First-principles data

compound & symmetry & case & theory & remark & result & measured \\
\hline
Sc2SSe2 & Immm & - & LDA & doubtful: the gap is so narrow that the bands may be inverted & harmonic average of the effective mass of holes over crystal directions 0.284 mₑ & - \\
Eu$_2$I$_3$Br & P3m1 & - & r²SCAN+rVV10 & - & E above hull 40 meV/atom; E$_{coh}$ 3.72 eV/atom; D$_{calc}$ 5.13 g/cm3; ΔH$_f$ (incl. SOC) -1.931 eV/atom & - \\
C$_{12}$H$_{12}$N$_2$O$_3$ & P$\bar{1}$ & - & r²SCAN+rVV10 & - & nearest-neighbour H–N distance 1.02 angstrom; nearest-neighbour C–H distance 1.08 angstrom; nearest-neighbour O–N distance 1.23 angstrom; nearest-neighbour C–O distance 1.25 angstrom; nearest-neighbour C–N distance 1.35 angstrom & - \\
Ba$_2$CuOsO$_6$ & I4/mmm & - & r2SCAN & - & nearest-neighbour Os–O distance 1.90 angstrom; nearest-neighbour Cu–O distance 2.01 angstrom; nearest-neighbour Ba–O distance 2.80 angstrom & - \\
InSbS & C2/m & interstitial H & DD-RSH-CAM & - & (-/+) transition level above the valence band 1.09 eV & - \\
Si$_2$N$_2$O & Cmc2$_1$ & F–vacancy defect pair (FO–VSi) & PBE0 & the host may rearrange around v_Si(-2); v_Si can rearrange into a lower defect & pairing energy (F$_{\mathrm{O}}^{•}$ + Va$_{\mathrm{Si}}$′′ ⇌ (F$_{\mathrm{O}}$–Va$_{\mathrm{Si}}$)′, positive = bound) 3.75 eV & - \\
In$_2$IrO$_5$ & C2/m & - & r2SCAN & - & ΔE$_f$ -1.4 eV/atom & - \\
Sb2O3 & P21/m & at 2 GPa & r²SCAN+D4 & - & calculated band-gap energy 3.0 eV & Sb2O3 (phase not stated) at ambient pressure: band gap 4.2 eV \\
wurtzite ZnO & P63mc & vacancy of O next to a vacancy of O & HSE06 & - & (0/2+) transition level above the valence band 1.79 eV; (0/2+) transition level below the conduction band 0.74 eV & - \\
SrTiNi$_2$ & P4/mmm & - & r2SCAN & - & average volume of strontium atoms by Bader partitioning 18.4 Å^3; average volume of titanium atoms by Bader partitioning 10.6 Å^3; average volume of nickel atoms by Bader partitioning 20.6 Å^3 & - \\
YbSnBr$_4$ & P2/m & - & r²SCAN+rVV10 & - & CBM effective mass 0.85 mₑ & - \\
hafnium oxide with a crystalline TiWN$_2$ metal gate, interfacial oxygen 2 nm⁻² & - & - & r²SCAN with HSE06 band edges & a learned potential made the glass; doubtful & hole barrier height 3.706 eV & - \\